According to r²SCAN, MgTiPd (No. 129) has a d_NN(Ti–Pd) of 2.70 Å and a d_NN(Mg–Pd) of 2.77 Å.
At the r²SCAN+rVV10 level, Cu2HgSnTe3Se (No. 8) shows a d_NN(Cu–Se) of 2.41 Å, a d_NN(Cu–Te) of 2.56 Å, a d_NN(Sn–Se) of 2.61 Å and a d_NN(Hg–Se) of 2.72 Å.
According to r²SCAN, cubic Yb2O3 has a d_NN(Yb–O) of 2.20 Å.
At the r²SCAN level, Y2Co2Zn (No. 71) shows a nearest-neighbour Co–Co distance of 2.37 Å, a d_NN(Co–Zn) of 2.52 Å and a d_NN(Y–Co) of 2.95 Å.
At the r²SCAN level, Ca2Ni3IrSb4 (No. 115) shows a d_NN(Ni–Sb) of 2.48 Å, a d_NN(Ir–Sb) of 2.61 Å and a d_NN(Ca–Sb) of 3.32 Å.
At the r²SCAN level, Ag4TiS5 (No. 79) shows a d_NN(Ti–S) of 2.28 Å and a d_NN(Ag–S) of 2.54 Å.
According to r²SCAN, CaMg7Ag5 (Imm2) has a nearest-neighbour Ag–Ag distance of 2.79 Å, a d_NN(Mg–Ag) of 2.79 Å and a d_NN(Ca–Mg) of 3.27 Å.
At the r²SCAN level, Na3VO2S2 (No. 61) shows a d_NN(V–O) of 1.67 Å, a d_NN(V–S) of 2.19 Å and a d_NN(Na–O) of 2.24 Å.
At the r²SCAN level, Ca2IrPd3Sb4 (No. 115) shows a d_NN(Pd–Sb) of 2.58 Å, a d_NN(Ir–Sb) of 2.65 Å and a d_NN(Ca–Sb) of 3.41 Å.
According to r²SCAN, BaNi2Ga (No. 166) has a d_NN(Ni–Ga) of 2.43 Å and a d_NN(Ba–Ni) of 3.01 Å.
At the r²SCAN level, Sc5Mg4Al (No. 123) shows a d_NN(Sc–Al) of 2.97 Å and a d_NN(Sc–Mg) of 3.09 Å.
At the r²SCAN level, Mg5Ag4Al (No. 123) shows a d_NN(Mg–Ag) of 2.83 Å and a d_NN(Mg–Al) of 2.93 Å.